Calculated properties

compound; symmetry; system; method; remark; result
Ba2Cu4GeSb3; P-4m2; -; r²SCAN; -; "a-axis lattice constant 4.591 Å; lattice parameter c 10.76 Å"
Mg5NiAg; P4/mmm; -; r²SCAN; -; "reflectance dip wavelength 740 nm; reflectance R(λ_dip) 68 %"
MnGe3I8; R-3m; -; r2SCAN+U+rVV10; -; "average Bader charge of Mn 1.21 e; average Bader charge of Ge 0.75 e; average Bader charge of I -0.43 e"
Ca8Sn2Ge; C2/m; -; r²SCAN; -; magnetization M 0.3 Bohr magnetons per atom
orthorhombic Naples yellow; Ima2; calculated at 600 K; r²SCAN; -; "κL,a 1.4 W m-1 K-1; phonon thermal conductivity along b 1.1 W m-1 K-1; c-axis lattice thermal conductivity 1.1 W m-1 K-1"
Y5ScN6(010) surface; C2/m; 5.1 Å slab; r²SCAN; doubtful; WF 2.7 eV
Ag2Pd(SO4)2(001) surface; P-1; outermost layer O, subsurface AgO; r²SCAN; -; surface energy per unit area 0.2 J/m^2
PtAu3Zn8; Fmmm; -; r²SCAN; -; "mean Pt Bader volume 23.1 Å3; mean Au Bader volume 23.6 Å3; mean Zn Bader volume 14.1 Å3"
HfGe5N8; F-43m; -; DFT-LDA; doubtful: it includes the strain energy of another functional's geometry; formation energy -0.7 eV atom⁻¹
Zr3Re3OsBe2; P4322; (110) surface; r²SCAN; -; surface energy per unit area 2.7 J/m^2
Au3Sn2Si; C2/c; -; r²SCAN; -; "mean Au Bader volume 26.2 Å3; mean Sn Bader volume 22.2 Å3; mean Si Bader volume 14.0 Å3"
C9H8O4S; P-1; -; r2SCAN+rVV10 shifted to the HSE06 gap; -; "photon energy hν at the 1 per micron onset of direct absorption 3.34 eV; calculated onset energy in excess of the band gap Eg 0.00 eV; photon energy hν at the 10 per micron onset of direct absorption 3.72 eV; direct optical absorption coefficient α at λ = 589 nm 0.00 per μm; ideal solar cell efficiency for a 0.5 μm thick absorber with direct absorption only 2.0 %"
Y2IrAs; Amm2; -; r²SCAN; -; "volume-normalised absorption cross-section of a small spherical particle in water over 400–700 nm 12 μm²/μm³; volume-normalised absorption cross-section of a small spherical particle in water over 700–1350 nm 5.9 μm²/μm³"
Fe2Pt5Al; Pbam; -; r²SCAN; -; "main component Vzz of the EFG tensor at Fe 5.09 ×10²¹ V/m²; quadrupole asymmetry parameter for iron 0.45; main component Vzz of the EFG tensor at Al 1.85 ×10²¹ V/m²; quadrupole asymmetry parameter for aluminum 0.10; Al NQCC (absolute value) 6.57 MHz; highest NQR transition frequency for Al 1.97 MHz"
Nb2MoB2; P4/mbm; -; r²SCAN; -; calculated E_gap 0.0 eV
C16H13IN2S; P-1; -; r2SCAN+rVV10; -; electron effective mass 6.60 m_e